Calculated properties

cubic CsPbH3 (#221); r²SCAN+rVV10; unit-cell volume (Z = 1) 97.45 Å³
orthorhombic AgFeSnSe4 (#74); DFT (r2SCAN); unit-cell volume (28 atoms) 641.3 Å³
tetragonal Sr4BiTe2Br (#139); hybrid DFT (HSE06); unit-cell volume 600.2 Å³; number of formula units Z 2; volume per atom 37.51 Å³
tetragonal NbH (#139); DFT (PBEsol); unit-cell volume 39.34 Å³; number of atoms in the cell 4
cubic Mg7Sn (#225); DFT (r2SCAN); unit-cell volume (Z = 4) 718.8 Å³; volume per atom 22.46 Å³
trigonal CsRb5BaBi4Zr4O18 (#156); DFT (r2SCAN); unit-cell volume (Z = 1) 593.0 Å³
rhombohedral TiGeO3 (#148); DFT (r2SCAN); unit-cell volume (hexagonal axes, 30 atoms) 439.5 Å³; volume per atom 14.65 Å³
monoclinic Zn4TeS2Se (#6); PET-OMAD-S (machine-learned potential); unit-cell volume 176.8 Å³; number of formula units Z 1
ScYGaN3 (P3m1); PET-OMAD-S (machine-learned potential); unit-cell volume (Z = 1) 69.43 Å³
SrCaZnWO6 (Pc); PET-OMAD-S (machine-learned potential); unit-cell volume (Z = 2) 240.1 Å³
rhombohedral Ti2TaVC4 (#166); DFT (PBEsol); unit-cell volume (hexagonal axes) 236.9 Å³; number of atoms in the cell 24
monoclinic MnFeGaAs (#4); DFT (PBEsol); unit-cell volume 100.5 Å³; number of atoms in the cell 8; volume per atom 12.57 Å³
rhombohedral Ge2BiSbS5 (#160); rev-vdW-DF2; unit-cell volume (hexagonal axes, Z = 3) 633.0 Å³
monoclinic C4O2S4 (#14); HSE06+D3; unit-cell volume (Z = 2) 359.8 Å³; volume per atom 17.99 Å³
monoclinic Ta4Pd3Au (#6); hybrid DFT (HSE06); unit-cell volume (Z = 1) 133.9 Å³
trigonal Ho2ScHfRe6Os2 (#156); DFT (r2SCAN); unit-cell volume (12 atoms) 210.4 Å³
ZrPtGe (F-43m); DFT (r2SCAN); unit-cell volume (12 atoms) 235.0 Å³
tetragonal Sc4NbN5 (#87); DFT (r2SCAN); unit-cell volume 221.8 Å³; number of atoms in the cell 20
Nb2CS2 (R-3m); DFT (r2SCAN); unit-cell volume (hexagonal axes, Z = 3) 248.8 Å³
trigonal Cu2ReCl6 (#147); DFT (r2SCAN); unit-cell volume (9 atoms) 206.4 Å³
tetragonal ThScSi (#139); DFT (r2SCAN); unit-cell volume (12 atoms) 289.3 Å³
triclinic C15H13Br3N2O3 (#2); r²SCAN+rVV10; unit-cell volume 812.9 Å³; number of atoms in the cell 72
V5Tl (Cmmm); DFT (r2SCAN); unit-cell volume 175.8 Å³; number of atoms in the cell 12; volume per atom 14.65 Å³
monoclinic Li3BN2 (#12); DFT (r2SCAN); unit-cell volume 110.3 Å³; number of formula units Z 2